r2SCAN+rVV10 gives CsSb2 (#12) a formation energy of -0.45 eV per atom.
r2SCAN+rVV10 predicts that ZnBaSe2 (#62) has an elastic constant (C44) of 23.4 GPa, an elastic constant (C55) of 17.9 GPa and an elastic constant (C66) of 22.1 GPa.
HSE06 with spin–orbit coupling predicts that Bi2ZnCaSr (#36) has a undoped conductivity over relaxation time (c, 300 K) of 3.4 ×10¹⁸ per Ω m s, a undoped conductivity over relaxation time (c, 600 K) of 4.4 ×10¹⁸ per Ω m s and a undoped conductivity over relaxation time (c, 900 K) of 5.9 ×10¹⁸ per Ω m s.
r2SCAN meta-GGA gives PdAu3In (Cmcm) a field gradient Vzz (Pd) of -7.01 ×10²¹ V/m², a field gradient's asymmetry (Pd) of 0.11, a quadrupole coupling size (Pd) of 112 MHz, a highest NQR line (Pd) of 33.5 MHz, a field gradient Vzz (In) of 3.00 ×10²¹ V/m² and a field gradient's asymmetry (In) of 0.06.
TPSSh predicts that Zn5Cd3S6Te2 (#156) has a calculated smallest direct gap of 1.049 eV.
r2SCAN+U+rVV10 gives InCu2O4 (#88) a formation energy of -1.14 eV per atom.
r2SCAN meta-GGA predicts that Ga3MgBa (#63) has a volume of 25.5 Å³ per atom.
DFT (PBEsol) predicts that Zr4InB2Se (P-6m2) has a formation energy of -0.80 eV per atom.
r2SCAN+rVV10 gives InMnSr2Te5 (#36) a quadrupole coupling size (In) of 111 MHz and a highest NQR line (In) of 17.1 MHz.
r2SCAN meta-GGA predicts that Ti2LiNa3Se6 (#12) has an energy above hull of 0.0 meV/atom, a cohesive energy of 3.80 eV/atom and a density of 4.14 g/cm³.
r2SCAN meta-GGA predicts that Sc2Gd2Ge2O (#139) has a states at the Fermi level per eV per atom of its element (Gd 5d) of 0.30, a states at the Fermi level per eV per atom of its element (Gd 4f) of 0.015, a states at the Fermi level per eV per atom of its element (Sc 3d) of 0.45, a states at the Fermi level per eV per atom of its element (Ge 4s) of 0.004, a states at the Fermi level per eV per atom of its element (Ge 4p) of 0.13 and a states at the Fermi level per eV per atom of its element (O 2p) of 0.029.
r2SCAN meta-GGA predicts that Sr4O6S2 (#1) has a density of 3.92 g/cm³, an energy above competing phases of 75 meV/atom and a cohesive energy of 5.05 eV/atom.
HSE06 with spin–orbit coupling predicts that holes in Sr3O5C (#140) has a Seebeck coefficient at 300 K (doping 1e+18 per cm³) of 562 μV/K, a Seebeck coefficient at 300 K (doping 1e+19 per cm³) of 365 μV/K, a Seebeck coefficient at 300 K (doping 1e+20 per cm³) of 189 μV/K and a Seebeck coefficient at 300 K (doping 1e+21 per cm³) of 87 μV/K.
a hydrogen-like model (on r2SCAN+rVV10's band mass) gives a H interstitial defect in BiSrS2F (#129) (remark: a hydrogen-like estimate) a defect's deepest level, from the nearer band edge of 0.00 eV and a defect's donor level, below the conduction-band bottom of 0.00 eV.
r2SCAN with spin–orbit coupling predicts that Al2SrSb2 (#166) (remark: The undoped crystal's own electrons and holes change the coefficient by 10 μV/K or more up to 10¹⁸ per cm³ at 300 K, up to 10¹⁹ at 600 K and up to 10¹⁹ at 900 K, and the second set's often at heavier doping and lower temperature too. Those values, of which some even have their sign reversed, hang on the gap, and on giving electrons and holes the same relaxation time. r2SCAN usually makes a gap too narrow. HSE06 gives these bands a gap of 0.29 eV) has a undoped Seebeck coefficient (600 K) of -43 μV/K and a undoped Seebeck coefficient (900 K) of -54 μV/K.
r2SCAN with HSE06 band edges gives F on S's site in KNbS2 (P63/mmc) a zero phonon line (electron capture at charge +1) of 0.86 eV, a relaxation energy (electron capture at charge +1) of 0.46 eV, a mean phonon energy (electron capture at charge +1) of 18 meV, a lower bound on the Huang Rhys factor (electron capture at charge +1) of 25.8, a classical barrier to nonradiative capture (electron capture at charge +1) of 0.08 eV and an emission peak if radiative (electron capture at charge +1) of 0.40 eV.
DFT (PBEsol) predicts that a W2K2O7(010) slab (#14) (film 20.6 angstroms in thickness) has a surface ionization energy of 5.63 eV.
OFR2 gives Ni2FeTa (#123) a density of states within about 0.4 eV of the Fermi level of 0.619 states/eV per atom, a spin polarisation near the Fermi level of -63.39 % and a largest spin moment on one atom of 1.026 μB.
optB86b-vdW gives Pt2Se3 (#59) a magnetic moment of 0.00 μB per atom.
DFT-LDA predicts that ordered Ga0.5Al0.5Sb (#11) has a lowest optical phonon at the zone centre (negative if imaginary) of 31.24 cm⁻¹.
r2SCAN with spin–orbit coupling predicts that negative charge carriers (e⁻) in PtTiSi (#216) (remark: The undoped crystal's own electrons and holes change the coefficient by 10 μV/K or more up to 10¹⁸ per cm³ at 900 K, and the second set's often at heavier doping and lower temperature too. Those values hang on the gap, and on giving electrons and holes the same relaxation time. HSE06 gives these bands a gap of 1.55 eV) has a Seebeck coefficient at 900 K (doping 1e+18 per cm³) of -446 μV/K, a Seebeck coefficient at 900 K (doping 1e+19 per cm³) of -482 μV/K, a Seebeck coefficient at 900 K (doping 1e+20 per cm³) of -295 μV/K and a Seebeck coefficient at 900 K (doping 1e+21 per cm³) of -136 μV/K.
r2SCAN meta-GGA gives YInTeO6 (P312) an elastic constant (C11) of 278 GPa, an elastic constant (C12) of 137 GPa, an elastic constant (C13) of 99.2 GPa, an elastic constant (C33) of 172 GPa, an elastic constant (C44) of 78.4 GPa and an elastic constant (C15) of -14.1 GPa.
r2SCAN meta-GGA predicts that Ti8ON3 (#166) (spin polarization neglected) has a formation energy of -1.49 eV per atom.
r2SCAN meta-GGA gives Hg2Ag2CsF7 (#139) a permittivity at 633 nm (ε1) of 3.6 and a permittivity at 633 nm (ε2) of 0.40.